Calculated properties

Q: What does HSE give for Ag3 P1 S4 (#31)?
A: The conventional cell volume (Z = 2) is 351.8 Å³.

Q: What does MACE-MPA-0 (machine-learned potential) give for Ti6O (P-31m)?
A: The conventional cell volume is 106.3 Å³ and the number of atoms in the cell is 7.

Q: What does GGA-PBEsol give for ordered SrZr0.5Hf0.5O3 (#87)?
A: The conventional cell volume is 272.5 Å³ and the number of atoms in the cell is 20.

Task: estimate the mBEEF result for C40 TaSi2 (#181).
Answer: conventional cell volume (9 atoms) 126.7 Å³